Computed values

crystal & space group & functional & theoretical least direct gap with spin-orbit coupling [eV] & measured \\
\hline
HgCd3Te4 & P-4m2 & r²SCAN+rVV10 & 0.46 & Cd0.75Hg0.25Te (alloy, F-43m): optical gap 1.15 eV (film, electrodeposited as x = 0.72, annealed at 300 C with Hg loss, optical absorption) \\
Rb5SbO4F2 & Amm2 & r2SCAN & 3.53 & - \\
C13H16ClN5O3PtS & P-1 & r²SCAN+rVV10 & 3.29 & - \\
tetragonal SrMg$_2$Sn$_2$O$_7$ & I4/mmm, tetragonal & r2SCAN & 3.29 & - \\
monoclinic KLaI$_4$ & P2/m, monoclinic & r²SCAN+rVV10 & 2.67 & - \\
trigonal LiPbLaCl$_6$ & P$\bar{3}$1c, trigonal & r²SCAN+rVV10 & 3.65 & - \\
tetragonal K$_4$HgBr$_6$ & P4/mnc, tetragonal & r²SCAN+rVV10 & 2.59 & - \\
orthorhombic tin(II) oxide (SnO) & Pca2$_1$, orthorhombic & r²SCAN+rVV10 & 2.30 & SnO (P4/nmm): smallest direct gap 2.27 eV \\
orthorhombic stannous sulfide (SnS) & P2$_1$2$_1$2$_1$, orthorhombic & r²SCAN+rVV10 & 1.53 & SnS (α, orthorhombic): smallest direct gap 1.3 eV \\
monoclinic KHgCl$_3$ & C2/m, monoclinic & r²SCAN+rVV10 & 3.04 & - \\
monoclinic Na$_3$TlBr$_6$ & P2$_1$/c, monoclinic & r²SCAN+rVV10 & 1.94 & - \\
triclinic AuPS$_4$ & P$\bar{1}$, triclinic & r²SCAN+rVV10 & 1.63 & - \\